DFT results

| Compound | Symmetry | Case | Method | Remark | Result |
|---|---|---|---|---|---|
| IrPdNa2F8 | P-1, No. 2 | - | r²SCAN | - | energy above hull 36 meV/atom; cohesive energy 3.78 eV/atom; density 4.92 g/cm³; formation energy with spin-orbit coupling -2.096 eV/atom |
| Ti4C | I4_1/amd, No. 141 | - | PET-OMat-S (machine-learned potential) | - | lowest optical phonon at the zone centre (negative if imaginary) 73.69 cm⁻¹ |
| anti-CdI2-type Ti2O | P-3m1 | +1.5% shear strain between [11-20] and [1-100] | HSE | - | density of states within about 0.2 eV of the Fermi level 0.246 states/eV per atom; mean Fermi velocity 5.344 10⁵ m/s; energy relative to the unstrained cell 1.044 meV/atom; shear stress 1.980 GPa |
| C14H16CuN2O6 | P-1, No. 2 | - | r2SCAN+rVV10 | - | other spins edge below the valence band top 0.52 eV; other spins edge above the conduction band bottom 1.14 eV |
| VCu3SeS3 | Cmc2_1, No. 36 | - | r2SCAN+rVV10 | - | calculated band gap 1.1 eV |
| LaY2P3 | P-3m1 | - | r2SCAN+rVV10 | - | density 4.66 g/cm³; energy above competing phases 16 meV/atom; cohesive energy 5.77 eV/atom; states at Fermi level 0.07 per eV per atom |
| Ga2InLa6 | Immm, No. 71 | - | r²SCAN | - | nearest neighbours (Ga–Ga) 2.61 Å; nearest neighbours (La–Ga) 3.09 Å; nearest neighbours (La–In) 3.38 Å |
| Tl3AuLi4 | P4/mmm, No. 123 | - | r²SCAN | - | permittivity at 633 nm (ε1) -20; permittivity at 633 nm (ε2) 10 |
| YLaS3 | P2_1/m, No. 11 | - | r2SCAN+rVV10 | - | mean Bader basin volume (La) 20.7 Å³; mean Bader basin volume (Y) 14.6 Å³; mean Bader basin volume (S) 29.8 Å³ |
| Al2Te2BrI | Cm, No. 8 | Bi dopant on a Te site (site 1 of 2), 1 of 12 replaced | HSE06+D3(BJ) | doubtful: it includes the strain energy of another functional's geometry | substitution energy 2.5 eV |
| VCuP2S6 | P1, No. 1 | - | r2SCAN+rVV10 | - | elastic constant (C45) 0.1 GPa; elastic constant (C46) 0.9 GPa; elastic constant (C56) 0.1 GPa |
| GaPt6Ca2B | R-3m, No. 166 | - | r²SCAN | - | plasma frequency 4.15 eV; rms Fermi velocity 5.59 ×10⁵ m/s; resistivity times mean free path 16.4 ×10⁻¹⁶ Ω m²; lowest plasma frequency 4.05 eV; highest plasma frequency 4.33 eV; resistivity times mean free path along best axis 14.2 ×10⁻¹⁶ Ω m² |